LDA (VWN) gives GaAl<sub>2</sub>B<sub>5</sub>N<sub>8</sub> (#156) a density of states within about 0.4 eV of the Fermi level of 0.081 states/eV per atom.

r²SCAN+U predicts that Zn<sub>3</sub>Cr<sub>4</sub>(PO<sub>4</sub>)<sub>6</sub> (#2) has a gap slope with pressure of 23.3 meV/GPa, a calculated gap slope with log volume of -3.32 eV, a calculated least direct gap slope with log volume of -3.31 eV, a log moment slope with log volume of 0.09 and a hydrostatic bulk modulus of 142 GPa.

r²SCAN+rVV10 predicts that a film of FeAs<sub>2</sub>(001) [Pnnm] on CaWO<sub>4</sub>(101) [I4<sub>1</sub>/a] has a work of separation of 0.78 J/m², a shortest distance across of 1.98 Å and an interface dipole of 1.29 eV.

GAM gives C<sub>12</sub>H<sub>4</sub>F<sub>4</sub>Cl<sub>2</sub>Se<sub>2</sub> (#2) (uniaxially strained by -1% along [010]) a calculated smallest direct gap of 1.668 eV.

OFR2 gives VCrGaC (#156) (P3m1 atomic arrangement with 17% mixed pairs) a calculated band gap of 0.00 eV.

DFT (r2SCAN) gives Pt9Zn2Sn (P4/mmm) a mean Bader basin volume (Pt) of 16.7 Å³, a mean Bader basin volume (Zn) of 9.8 Å³ and a mean Bader basin volume (Sn) of 13.3 Å³.

DFT (r2SCAN) gives Y<sub>2</sub>TiNbGe<sub>2</sub> (#115) a volume of 21.1 Å³/atom.

DFT (r2SCAN) gives La<sub>3</sub>Rh<sub>2</sub>Ga<sub>3</sub> (#12) a colour CIELAB (L*) of 79, a colour CIELAB (a*) of 0.00, a colour CIELAB (b*) of 5 and a colour CIELAB (C*) of 5.

DFT (r2SCAN) gives PdPt<sub>2</sub>In<sub>4</sub> (#166) an electrons per atom (filled shells, Pd 4d) of 9.3, a band centre from the Fermi level (filled shells, Pd 4d) of -2.87 eV, an electrons per atom (filled shells, Pt 5d) of 9.1, a band centre from the Fermi level (filled shells, Pt 5d) of -3.30 eV, an electrons per atom (filled shells, In 5s) of 1.2 and a band centre from the Fermi level (filled shells, In 5s) of -5.52 eV.

r²SCAN+rVV10 gives Cs<sub>2</sub>Te<sub>3</sub> (221) (#36) a surface energy of 0.26 J/m2.

LAK predicts that NiPtAuZn (P4/mmm) (no spin) (remark: doubtful: it includes the strain energy of another functional's geometry) has an energy relative to the ferromagnetic start of 88.26 meV per Ni atom.

r²SCAN+rVV10 shifted to the HSE06 gap predicts that CdSn<sub>2</sub>S<sub>2</sub>Br<sub>2</sub> (#12) has a refractive index at long wavelengths of 2.51, an electronic permittivity of 6.29, a refractive index at 589 nm of 2.72, a birefringence at long wavelengths of 0.133, a birefringence at 589 nm of 0.186 and an onset of direct absorption at 1 per μm of 2.70 eV.

DFT (PBEsol) predicts that rhenium monosilicide (201) (#198) has a surface energy of 2.74 J/m2.

SevenNet-l3i5 (machine-learned potential) predicts that CuGeAsSe (#160) (remark: without LO-TO splitting) has a highest zone-center phonon of 236 cm-1.

DFT (r2SCAN) gives La<sub>5</sub>Pd<sub>2</sub>Pt<sub>5</sub> (#12) a states at Fermi level with spin-orbit coupling of 0.58 per eV per atom.

DFT (r2SCAN) gives magnesium iodate (#205) a volume of 17.1 Å³/atom.